DFT results

Q: What does r2SCAN+rVV10 shifted to the HSE06 gap give for cubic francium silver bismuth bromide (Fr2AgBiBr6) in No. 225?
A: The direct absorption coefficient at 589 nm is 0.00 per μm and the limiting efficiency of a 0.5-micrometre-thick solar cell based on the direct absorption spectrum is 1.7 %.

Q: What does r2SCAN+U shifted to the HSE06 gap give for cubic lutetium nickel oxide (Lu3Ni5O12) in No. 230?
A: The direct absorption coefficient at 589 nm is 12 per μm and the limiting efficiency of a 0.5-micrometre-thick solar cell based on the direct absorption spectrum is 23.4 %.

Q: What does r2SCAN shifted to the HSE06 gap give for cubic francium zinc fluoride (Fr2ZnF6) in No. 225?
A: The direct absorption coefficient at 589 nm is 3.2 per μm and the limiting efficiency of a 0.5-micrometre-thick solar cell based on the direct absorption spectrum is 19.9 %.

Task: estimate the r2SCAN+rVV10 shifted to the HSE06 gap result for Cs2NaAmBr6 in Fm-3m.
Answer: direct absorption coefficient at 589 nm 0.00 per μm and limiting efficiency of a 0.5-micrometre-thick solar cell based on the direct absorption spectrum 5.3 %

Task: estimate the r2SCAN+rVV10 shifted to the HSE06 gap result for TlAg3ZrTe4 in P-43m.
Answer: direct absorption coefficient at 589 nm 0.00 per μm and limiting efficiency of a 0.5-micrometre-thick solar cell based on the direct absorption spectrum 8.6 %

Task: estimate the r2SCAN shifted to the HSE06 gap result for cubic MnTeS in No. 216.
Answer: direct absorption coefficient at 589 nm 46 per μm and limiting efficiency of a 0.5-micrometre-thick solar cell based on the direct absorption spectrum 6.8 %

Q: What does r2SCAN shifted to the HSE06 gap give for cubic manganese chromium selenide (MnCr2Se4) in No. 227?
A: The direct absorption coefficient at 589 nm is 9.9 per μm and the limiting efficiency of a 0.5-micrometre-thick solar cell based on the direct absorption spectrum is 11.9 %.

Q: What does r2SCAN shifted to the HSE06 gap give for cubic Mg-Hf-Ir-Al compound MgHfIrAl in No. 216?
A: The direct absorption coefficient at 589 nm is 1.3 per μm and the limiting efficiency of a 0.5-micrometre-thick solar cell based on the direct absorption spectrum is 15.3 %.